Computed values

| Crystal | Symmetry | System | Method | Remark | Energy of formation for net charge +1 with the electron chemical potential at the VBM [eV] | Energy of formation for net charge -1 with the electron chemical potential at the VBM [eV] | Energy of formation for net charge -2 with the electron chemical potential at the VBM [eV] | Energy of formation for net charge -3 with the electron chemical potential at the VBM [eV] |
|---|---|---|---|---|---|---|---|---|
| orthorhombic arsenic selenide (As₂Se₃) | Pnma, no. 62 | missing As atom, Wyckoff 4c, x = 0.05, y = 0.25, z = 0.17, in the chemical potential limit that most favors the defect | r²SCAN+rVV10 with HSE06 band edges | The perfect crystal gains by a distortion that a defect or a carrier set off in another calculation, so it is probably unstable at 0 K, and these numbers are for the undistorted form | 0.20 | 1.68 | 2.50 | 2.56 |